cobalt gallium antimonide (CoGaSb2) (P2_1, No. 4); r2SCAN+rVV10; net magnetization 0.00 μB per atom
lithium calcium iron nitride (LiCaFeN2) (P3m1, No. 156); r2SCAN; net magnetization 0.00 μB per atom
Cl4InMoO (C2, No. 5); r2SCAN; net magnetization 0.14 μB per atom
Ag2CdGeSe2Te2 (C2, No. 5); r2SCAN+rVV10; net magnetization 0.00 μB per atom
Ba3O9Te2 (P6_3/mmc, No. 194); r2SCAN+rVV10; net magnetization 0.00 μB per atom
ScGa5As (Pmmm); r2SCAN; net magnetization 0.00 μB per atom
O9P2VZn2 (I4cm, No. 108); r2SCAN+U; net magnetization 0.00 μB per atom
intermetallic LiTmTa5 (P6_3/mmc, No. 194); r2SCAN (remark: 4f moments left out); net magnetization 0.00 μB per atom
strontium vanadium oxide (SrV6O11) (Cc, No. 9); r2SCAN+U; net magnetization 0.33 μB per atom
Sr3GaWO7 (I4mm); r2SCAN+U; net magnetization 0.00 μB per atom
barium titanium oxide (Ba3Ti2O6) (I4/mmm, No. 139); r2SCAN+U; net magnetization 0.13 μB per atom
tantalum titanium manganese boride (TaTiMn4B2) (Amm2, No. 38), +1.6% axial strain in the [100] direction; PBEsol; net magnetization 0.14 μB per atom
barium tantalum oxide (BaTa6O16) (Amm2, No. 38); r2SCAN; net magnetization 0.00 μB per atom
iron tungsten nitride (FeWN2) (P6_3/mmc, No. 194); r2SCAN; net magnetization 0.00 μB per atom
KCrO2 (potassium chromite) (P6_3/mmc, No. 194); r2SCAN+rVV10; net magnetization 0.00 μB per atom
lithium magnesium cobalt oxide (Li9Mg2CoO3) (P-3m1, No. 164); HSE06; net magnetization 0.08 μB per atom
LaPSe4 (I41/acd); HSE06; net magnetization 0.00 μB per atom
nickel platinum arsenide (Ni7PtAs2) (I4/mmm, No. 139); r2SCAN; net magnetization 0.00 μB per atom
manganese hafnium tin oxide (Mn2HfSnO6) (R3, No. 146); r2SCAN+U; net magnetization 0.00 μB per atom
YbAgS2 (I41/amd); r2SCAN; net magnetization 0.17 μB per atom
intermetallic Hf3Ti2Sn (Cmmm, No. 65); r2SCAN; net magnetization 0.00 μB per atom
Mo2O6Si (Pnma, No. 62); r2SCAN; net magnetization 0.00 μB per atom
F6Hg3S2Ti (P-3m1, No. 164); r2SCAN+U+rVV10; net magnetization 0.00 μB per atom
Sr2MnSnO6 (I4/m), -2.4% biaxial strain in the (001) plane; PBEsol+SOC; net magnetization 0.30 μB per atom